DFT results

We ran LDA on Pb3Zn2S5 [I-4m2] and found that its conventional cell volume is 523.1 Å³ and its number of atoms in the cell is 20.